- InAl (space group Cmcm): PET-OMAD-S (machine-learned potential) volume of the unit cell (8 atoms) 168.6 Å³
- C20H18 (space group C2): HSE06+D3 volume of the unit cell 680.4 Å³, number of atoms in the cell 76
- AgBaF$_5$ (space group P$\bar{1}$, No. 2): DFT-r2SCAN volume of the unit cell (14 atoms) 252.7 Å³
- PbZn3S2Se2 (space group Pm): DFT-PBEsol volume of the unit cell (Z = 1) 189.7 Å³, volume per atom 23.71 Å³
- KTa(BO3)2 (space group R-3): DFT-r2SCAN volume of the unit cell (hexagonal axes, 30 atoms) 375.9 Å³, volume per atom 12.53 Å³
- As$_6$GdIn$_{17}$Se$_{36}$ (space group P1, No. 1): r2SCAN+rVV10 volume of the unit cell 1645 Å³, number of atoms in the cell 60, volume per atom 27.41 Å³
- Cs$_3$Ga$_2$O$_6$Tl (space group C2/m, No. 12): DFT-HSE06 volume of the unit cell (Z = 2) 377.1 Å³
- BiSbSnTe$_4$ (space group R3m, No. 160): rev-vdW-DF2 volume of the unit cell (hexagonal axes) 701.0 Å³, number of atoms in the cell 21